Calculated properties

Formula & Space group & Method & Result & experiment \\
\hline
Li₃CrPu₃S₈ (lithium chromium plutonium sulfide) & No. 166 & r2SCAN & cohesive energy 4.46 eV/atom; density 5.49 g/cm³; formation energy with spin-orbit coupling -1.691 eV/atom & - \\
B3 BeTe & - & AFQMC & cohesive energy 3.490 eV/atom & cohesive energy 661 kJ/mol, or 3.43 eV per atom (heats of formation) \\